First-principles data

AlTiB$_2$O$_6$ [C2/c, monoclinic] was studied in r2SCAN+U, where its volume of the unit cell (40 atoms) equals 318.0 Å³.

In$_7$GaS$_8$ [Cm, monoclinic] was studied in PET-OMat-S+D3(BJ) (machine-learned potential), where its volume of the unit cell equals 812.5 Å³, its number of formula units Z equals 2 and its volume per atom equals 25.39 Å³.

Cd$_8$S$_6$TeSe [Pm, monoclinic] was studied in Stillinger-Weber (force field), where its volume of the unit cell equals 419.3 Å³, its number of atoms in the cell equals 16 and its volume per atom equals 26.21 Å³.

Fe$_4$Pd$_5$Au [P4/mmm, tetragonal] was studied in r2SCAN, where its volume of the unit cell (Z = 1) equals 142.3 Å³ and its volume per atom equals 14.23 Å³.

ScAl3N4 [Pm] was studied in MACE-MPA-0 (machine-learned potential), where its volume of the unit cell equals 92.42 Å³ and its number of formula units Z equals 1.

Within r2SCAN, Nd$_4$Rh$_7$Bi$_6$ [Im$\bar{3}$m, cubic] is found to have a volume of the unit cell (Z = 2) of 743.6 Å³.

CaCu$_2$As$_2$ [I4/mmm, tetragonal] was studied in r2SCAN, where its volume of the unit cell equals 178.3 Å³ and its number of atoms in the cell equals 10.

Rb$_2$PdF$_6$ [Fm$\bar{3}$m, cubic] was studied in PET-MAD-S 1.6 (machine-learned potential), where its volume of the unit cell equals 620.1 Å³, its number of formula units Z equals 4 and its volume per atom equals 17.22 Å³.

Within r2SCAN, Zr$_3$VC$_2$N$_2$ [R$\bar{3}$m, rhombohedral] (remark: not the ground state; doubtful) is found to have a volume of the unit cell (hexagonal axes) of 280.4 Å³ and a number of atoms in the cell of 24.

HfZrAg8 [C2/m] was studied in r2SCAN, where its volume of the unit cell (20 atoms) equals 360.7 Å³ and its volume per atom equals 18.04 Å³.

Within r2SCAN, Au4ZnAl2 [Pbam] is found to have a volume of the unit cell (14 atoms) of 248.4 Å³.

Within r2SCAN+rVV10, ScGeSe$_3$ [P$\bar{3}$1m, trigonal] is found to have a volume of the unit cell (Z = 2) of 250.3 Å³.

Within PET-MAD-S 1.6 (machine-learned potential), Sr$_4$Po$_3$S [Pm$\bar{3}$m, cubic] is found to have a volume of the unit cell of 294.4 Å³ and a number of formula units Z of 1.

Within r2SCAN, ZnCrPa$_2$O$_8$ [C2/m, monoclinic] is found to have a volume of the unit cell (Z = 2) of 298.3 Å³.

Within PBEsol, K$_2$TaNb$_5$O$_{16}$ [P1, triclinic] (remark: doubtful: the cell isn't fully relaxed) is found to have a volume of the unit cell of 313.4 Å³, a number of formula units Z of 1 and a volume per atom of 13.06 Å³.

CaCdPF [P4/nmm, tetragonal] was studied in rVV10, where its volume of the unit cell equals 150.4 Å³ and its number of formula units Z equals 2.

LiTiPdIn [F$\bar{4}$3m, cubic] was studied in r2SCAN, where its volume of the unit cell equals 254.1 Å³ and its number of formula units Z equals 4.

Within r2SCAN, Ba3Zn7O10 [Cmc21] is found to have a volume of the unit cell (Z = 4) of 1098 Å³.

Within r2SCAN+rVV10, AgNiVO$_4$ [Pnma, orthorhombic] is found to have a volume of the unit cell (28 atoms) of 319.5 Å³ and a volume per atom of 11.41 Å³.

Ti$_4$AgAl$_5$ [P4/mmm, tetragonal] was studied in r2SCAN, where its volume of the unit cell (10 atoms) equals 160.8 Å³.

Within PET-OMAD-S (machine-learned potential), Ga$_4$Al$_3$N$_7$ [R3m, rhombohedral] is found to have a volume of the unit cell (hexagonal axes, Z = 3) of 375.1 Å³ and a volume per atom of 8.930 Å³.

Y2S2Se [Imm2] was studied in HSE06, where its volume of the unit cell equals 269.6 Å³ and its number of formula units Z equals 2.

Within r2SCAN+rVV10, CsCrF3 [P3121] is found to have a volume of the unit cell (15 atoms) of 241.1 Å³.

monoclinic ZrO2 [P21/c] was studied in rigid-ion Morse (force field), where its volume of the unit cell (Z = 4) equals 141.6 Å³ and its volume per atom equals 11.80 Å³.